Computed values

ZnCdRb2F6 (No. 225)
functional: BEEF-vdW
unit cell volume (40 atoms): 675.3 Å³